Computed values

r2SCAN with HSE06 band edges run on Mg3O4Zn (space group Cm, no. 8), V_O, at (0.3, 0, 0.3), Wyckoff 2a (remark: further charges may be stable) finished: (2+/+) thermodynamic transition level above the valence band edge = 2.20 eV, (2+/+) thermodynamic transition level below the conduction band edge = 2.12 eV, (+/0) thermodynamic transition level above the valence band edge = 2.31 eV, (+/0) thermodynamic transition level below the conduction band edge = 2.01 eV